DFT results

compound; symmetry; theory; result
CsLaMnS3; Cmcm, orthorhombic; r²SCAN+rVV10; "hole mass along the a-axis 2.2 m₀; m_h* along c 5.4 m₀; hole effective mass along b 7.3 m₀"
BeMnFeO4; Pnma, orthorhombic; r²SCAN+U; net spin moment 0.0 μ_B/atom